Simulation summary

## polar orthorhombic ZrO₂(100) grown on Ta(100)
r2SCAN+rVV10 results
remark: this method missed its lab check
bulk static dielectric constant of the film material along the film normal: 21.5
optical dielectric constant of the film's bulk crystal along the film normal: 4.96

## AlF₃(01-12) grown on TiC(100)
r2SCAN+rVV10 results
remark: this method missed its lab check
bulk static dielectric constant of the film material along the film normal: 4.84
optical dielectric constant of the film's bulk crystal along the film normal: 1.98